Crystal  Space group  System  Theory  Remark  Result
hexagonal Y2Ni2Te  P-6m2, no. 187  ε_biax = +2% in the (0001) plane  PBEsol+DMFT  -  Sommerfeld parameter γ 10.420 mJ/(mol K²)
glassy Hf0.59Al0.24Ta0.17O1.965  -  -  r2SCAN+rVV10  a learned potential made the glass  vibrational entropy S_vib at 300 K 2.26 k_B per atom; vibrational zero-point energy 73.4 meV atom⁻¹
orthorhombic V6CrFe  Cmmm, no. 65  -  r²SCAN  -  energy above the convex hull 20 meV atom⁻¹; energy of cohesion 4.55 eV atom⁻¹; D(EF) 0.76 per eV per atom; unrenormalized Sommerfeld coefficient γ0 14.40 mJ/(mol K²); ρ 6.76 g/cm³
tetragonal HfNiAuSi2  I-4m2, no. 119  -  PBEsol+DMFT  -  Sommerfeld parameter γ 4.255 mJ/(mol K²)
orthorhombic Ca2Mg5Ag4  Fmmm, no. 69  -  r²SCAN  -  energy above the convex hull 97 meV atom⁻¹; energy of cohesion 2.33 eV atom⁻¹; D(EF) 0.47 per eV per atom; unrenormalized Sommerfeld coefficient γ0 12.2 mJ/(mol K²); ρ 4.07 g/cm³
amorphous Co68P19W13  -  -  r²SCAN  a learned potential made the glass  vibrational entropy S_vib at 300 K 3.45 k_B per atom; vibrational zero-point energy 39.9 meV atom⁻¹
cubic LaRhP  P2_13, no. 198  -  r²SCAN  -  energy above the convex hull 8 meV atom⁻¹; energy of cohesion 5.64 eV atom⁻¹; D(EF) 0.41 per eV per atom; unrenormalized Sommerfeld coefficient γ0 2.94 mJ/(mol K²); ρ 7.24 g/cm³
monoclinic Hf4Ni2SbP  Pm, no. 6  -  r²SCAN  -  energy above the convex hull 47 meV atom⁻¹; energy of cohesion 5.85 eV atom⁻¹; D(EF) 0.61 per eV per atom; unrenormalized Sommerfeld coefficient γ0 11.52 mJ/(mol K²); ρ 11.59 g/cm³; formation energy per atom including spin-orbit coupling -0.768 eV atom⁻¹